We ran PBEsol on CaIrSn$_{2}$ [Cmcm, no. 63] and found that its cell volume V is 348.9 Å³ and its number of atoms in the cell is 16. When rutile (titanium dioxide) is calculated with PET-OMat-S (machine-learned potential), the conventional cell volume (Z = 2) is 64.22 Å³. When Hf$_{2}$Sn$_{2}$S$_{5}$ [C2/m, no. 12] is calculated with r2SCAN+rVV10, the unit cell volume (Z = 4) is 873.4 Å³. When Mo3Ga2 [P4/mbm] is calculated with PBEsol, the unit-cell volume (10 atoms) is 149.1 Å³. We ran vdW-DF2 on SiP [Pnnm] and found that its conventional cell volume is 178.6 Å³ and its number of atoms in the cell is 8. When B2 ruthenium aluminide is calculated with r2SCAN, the unit-cell volume is 26.52 Å³ and the number of atoms in the cell is 2. We ran PBEsol on Ag2CaSnS4 [I-42m] and found that its unit cell volume is 394.0 Å³ and its number of formula units Z is 2. We ran MACE-MPA-0 (machine-learned potential) on AgAuIn$_{4}$ [Pmma, no. 51] and found that its unit-cell volume (12 atoms) is 291.1 Å³ and its volume per atom is 24.25 Å³.